First-principles data

Task: estimate the r2SCAN result for Zn$_{2}$Pt$_{2}$CaSr (No. 164).
Answer: E above hull 26 meV per atom, cohesive energy 3.82 eV/atom, D(E$_{F}$) 0.35 per eV per atom, unrenormalised electronic heat capacity coefficient 4.98 mJ/(mol K²), mass density 8.16 g/cc and formation energy with SOC -0.759 eV/atom